ferroelectric LiTaO3 (R3c): calculated and measured properties

### Entropy at 300 K
| source | value | notes |
|---|---|---|
| PET-OMAD-S (machine-learned potential) | 92.3 J/(K mol LiTaO3) | calculated |
| DFT (PBEsol) | 91.8 J/(K mol LiTaO3) | calculated |
| lab | 90 J/(mol K) | standard entropy, hexagonal, 298 K |

### C12
| source | value | notes |
|---|---|---|
| vdW-DF | 54.89 GPa | calculated |
| PET-OMAD-S (machine-learned potential) | 51.26 GPa | calculated |
| SevenNet-l3i5 (machine-learned potential) | 59.4 GPa | calculated |
| SevenNet-l3i5+D3(BJ) (machine-learned potential) | 66.53 GPa | calculated |
| DFT (PBE) | 50.12 GPa | calculated |
| DFT (PBEsol) | 51.16 GPa | calculated |
| r2SCAN meta-GGA | 53.35 GPa | calculated |
| CHGNet 0.3.0 (machine-learned potential) | 46.69 GPa | calculated |
| PET-OMat-S (machine-learned potential) | 48.77 GPa | calculated |
| PET-MAD-S 1.6 (machine-learned potential) | 49.09 GPa | calculated |
| SevenNet-0 (machine-learned potential) | 53.38 GPa | calculated |
| DFT-LDA | 57.95 GPa | calculated |
| MACE-MPA-0+D3(BJ) (machine-learned potential) | 54.31 GPa | calculated |
| MACE-MPA-0 (machine-learned potential) | 48.07 GPa | calculated |
| lab | 47 GPa | single crystal, 298 K |

### Poisson's ratio
| source | value | notes |
|---|---|---|
| PET-MAD-S 1.6 (machine-learned potential) | 0.216 | calculated |
| DFT (PBE) | 0.221 | calculated |
| vdW-DF | 0.236 | calculated |
| MACE-MPA-0 (machine-learned potential) | 0.214 | calculated |
| SevenNet-l3i5+D3(BJ) (machine-learned potential) | 0.262 | calculated |
| r2SCAN meta-GGA | 0.218 | calculated |
| DFT-LDA | 0.219 | calculated |
| PET-OMat-S (machine-learned potential) | 0.22 | calculated |
| DFT (PBEsol) | 0.219 | calculated |
| PET-OMAD-S (machine-learned potential) | 0.217 | calculated |
| CHGNet 0.3.0 (machine-learned potential) | 0.248 | calculated |
| MACE-MPA-0+D3(BJ) (machine-learned potential) | 0.216 | calculated |
| lab | 0.207 | trigonal, 298 K, Hill average of measured adiabatic single-crystal elastic constants |